First-principles data

formula	space group	case	observed	functional	result
Ti3Mo	Immm	-	-	r2SCAN	bulk modulus K 135 GPa
rhombohedral AgBiSe2	R-3m	-	-	r2SCAN	Fröhlich α (electrons) 0.520; stabilisation energy of the electron polaron 8.9 meV; polaron mass for electrons 0.20 m0; hole Fröhlich parameter αh 0.649; polaron binding energy for holes 11 meV; m* (hole polaron) 0.29 m0
Mg₄CuGa	C2/c	-	-	r2SCAN	interband ε2 at 0.5 eV 131; interband ε2 at 0.75 eV 77; interband ε2 at 1 eV 60; interband ε2 at 1.25 eV 47; interband ε2 at 1.5 eV 35; interband ε2 at 2 eV 22
Ca₂Ag₄InAl₃	P-4m2	-	-	r2SCAN	interband ε2 at 3 eV 4.8; interband ε2 at 5 eV 4.8
La₃Rh₄Pb₁₃	Pm-3n	-	band gap 0 eV (Pr3Rh4Sn13 type, cP40, a metal, no gap)	r2SCAN	calculated E_gap 0.00 eV
AcPdSbH	P3m1	-	-	r2SCAN	interband ε2 at 0.5 eV 14; interband ε2 at 0.75 eV 21; interband ε2 at 1 eV 22; interband ε2 at 1.25 eV 13; interband ε2 at 1.5 eV 11; interband ε2 at 2 eV 2.8
Y₅AsP₃	Cm	-	-	HSE06	decomposition energy (negative if stable) 10 meV per atom
Li5InO4	P2/m	-	-	r2SCAN	ΔE_hull 4 meV per atom; cohesive energy (E_coh) 4.13 eV/atom; density ρ 3.89 g/cm3
Rb₄MgCl₆	R-3c	-	-	r²SCAN+rVV10	heat of formation -2.30 eV/atom
Mg₁₇RhAl₁₁	Cm	-	-	r2SCAN	mean net atomic charge of Mg from Bader analysis 1.40 e; mean net atomic charge of Rh from Bader analysis -4.54 e; mean net atomic charge of Al from Bader analysis -1.75 e
Ba2NpO3N	Immm	-	-	r2SCAN	heat of formation -2.73 eV/atom
ZrNb₂Co₉	R-3m	-	-	r2SCAN	ρλ figure of merit along the worst transport axis 16.8 ×10⁻¹⁶ Ω m²; charge-current spin polarization Pj 19 %
ScGaAl₂S₆	C2/c	-	-	r2SCAN	phonon contribution to the Helmholtz free energy (T = 50 K) 45 meV per atom; phonon contribution to the Helmholtz free energy (T = 100 K) 43 meV per atom; phonon contribution to the Helmholtz free energy (T = 200 K) 29 meV per atom; phonon contribution to the Helmholtz free energy (T = 298 K) 6 meV per atom; phonon contribution to the Helmholtz free energy (T = 600 K) -105 meV per atom; phonon contribution to the Helmholtz free energy (T = 1000 K) -310 meV per atom
(101)-oriented YTiGe surface	I4/mmm	a half-occupied layer of Y termination above Ge	-	r2SCAN	workfunction 3.53 eV
Mg₅Al₇O₁₆	P2/m	-	-	r2SCAN	volume 9.6 Å^3/atom
SrLaIr	P3m1	-	-	r²SCAN+rVV10	DOS at the Fermi level (SOC included) 0.47 per eV per atom